First-principles data

formula, symmetry, functional, r2SCAN-based isotropic Migdal–Eliashberg critical temperature corrected for spin-orbit interaction where applicable [K]
Ga₂Ti, I4₁/amd, isotropic Eliashberg theory in r²SCAN, 0.0